Computed values

[r2SCAN meta-GGA] tetragonal AuRuTa [I4mm, #107]: λ_dip (reflectance) = 740 nm, reflectance at the dip minimum = 48 %
[r2SCAN+rVV10] C16H14Cl2Cu2N2O2 [P21/c]: B0 = 18 GPa
[r2SCAN meta-GGA] Nb8Sn [I4/mmm] (remark: metallic, and in good metals electrons carry most of the heat): Pugh ratio (K/G) = 5.17, longitudinal speed of sound = 4.93 km/s, transverse wave speed cT = 1.94 km/s, average sound speed v_avg = 2.19 km/s, θD = 247 K, minimum lattice contribution to the thermal conductivity = 0.70 W/(m K)
[r2SCAN+rVV10] trigonal Cs2I6LiRh [P-3m1, #164]: minimum Rh–I interatomic distance = 2.71 Å, minimum Li–I interatomic distance = 2.90 Å, minimum Cs–I interatomic distance = 3.99 Å